{"compound": "orthorhombic yttrium manganese oxide YMn2O5", "space_group": "Pbam, no. 55", "system": "temperature: 100", "method": "r²SCAN+U", "share of the heat-carrying phonons' scattering that is by four-phonon collisions at 100 K by the Boltzmann equation in r2SCAN+U [%]": 0.60, "free path beyond which half of the heat is carried at 100 K by the Boltzmann equation in r2SCAN+U [nm]": 567.7}